Simulation summary

A15 Nb₃Te (221) by DFT-r2SCAN → work function φ 3.69 eV
Pd₅CdP (100) (P4/mmm), a half layer of Pd₂Cd termination above Pd₃P by DFT-r2SCAN → work function φ 4.48 eV
BaCo₂Ge₂ (100) (I4/mmm), 4.0 Å film by PBEsol+SOC (remark: doubtful) → work function φ 4.57 eV
Ba₅Mg₁₈Si₁₃ (112̄0) (P6̄2m), Mg termination above 2 Si and 2 Mg by DFT-r2SCAN → work function φ 3.46 eV
ScPdP (001) (Pnma), 11.2 Å film by DFT-PBEsol → work function φ 3.23 eV
Y₄Si₃ (110) (I4̄3d), Si termination above YSi by DFT-r2SCAN → work function φ 4.12 eV
TaPt₂ (0001) (P3̄m1) by DFT-r2SCAN → work function φ 5.90 eV
Sc4PtNi2Au (R-3m), (10-10) surface, 5.3 Å film by DFT-PBEsol → work function φ 3.42 eV
C15 TaV₂ (100) (Fd3̄m), a half layer of V termination above Ta by DFT-r2SCAN → work function φ 3.86 eV
Sr₄Ca₃Sn₃N₂ (021) (Cmmm), a half layer of Sn termination above Sr by DFT-r2SCAN → work function φ 2.66 eV
Sc₂MgPd₄Al (001) (P4/mmm), a half layer of Pd termination above ScMg by DFT-r2SCAN → work function φ 4.22 eV
Ca₂LaAg₂Ge₂, (112̄0) slab, about 11 Å thick (on the ordered crystal's own axes), with Au for the outermost Ag by vdW-DF-cx → work function φ 2.90 eV
TbCoC₂ (011) (Amm2), a half layer of Tb termination above Co by DFT-r2SCAN → work function φ 2.48 eV
ZrRhAu (I4mm), (110) surface, 12.1 Å film by DFT-PBEsol → work function φ 4.32 eV
hexagonal palladium silicide (0001), Pd₃Si₂ termination above Pd₃Si by DFT-r2SCAN → work function φ 4.50 eV; vs experiment: Pd2Si (P-62m): work function = 5.1 eV (approximate mid-value of reported values)
TiTaB₂ (111) (Pmmm) by DFT-r2SCAN → work function φ 4.35 eV
SrRuNiSi2 (I-4m2), (100) surface, 6.0 Å film by DFT-HSE06 → work function φ 3.81 eV
Sc₄Ru₃Si (110) (P4/mmm), 6.9 Å film by DFT-PBEsol → work function φ 4.30 eV
La₃Sb₂S (011̄2) (P3̄m1) by r2SCAN+rVV10 → work function φ 3.17 eV
Zr₃Ti₃SiAs₂ (0001) (P6̄2m), Ti₃As₂ termination above Zr₃Si by DFT-r2SCAN → work function φ 3.89 eV
Fe₆Co₂N, (101) slab, about 8 Å thick (on the ordered crystal's own axes), with Ni for the outermost Co by DFT-HSE06 → work function φ 4.66 eV
TiIn (P4/mmm), (211) surface by DFT-PBEsol → work function φ 4.17 eV
MoRu₈ (301) (I4/mmm) by DFT-r2SCAN → work function φ 4.90 eV
WRh₂ (010) (Pnma), 6.5 Å film by SOGGA → work function φ 5.04 eV
Ru₃Al₂Si (010) (Cmmm) by DFT-r2SCAN → work function φ 4.74 eV
Nb8Mn12Be3Al (P2/m), (001) surface by DFT-r2SCAN → work function φ 3.88 eV
Ag₅Cu₄ (010) (Fmm2), 11.8 Å film by DFT-HSE06 → work function φ 4.16 eV
Zr5Ru4Cu (P4/mmm), (101) surface, 12.6 Å film by r2SCAN+SOC → work function φ 3.70 eV
β-ditantalum nitride (112̄1), N termination above 3 Ta by DFT-r2SCAN → work function φ 4.10 eV
vanadium aluminum carbide (011̄2) (R3m), V termination above C, V and Al by DFT-r2SCAN → work function φ 3.85 eV
Sn₅BiSe₆ (010) (C2/m), 12.4 Å film by DFT-HSE06 → work function φ 3.62 eV
B2 RuGa (100) (Pm3̄m), Ru termination above Ga by DFT-r2SCAN → work function φ 4.68 eV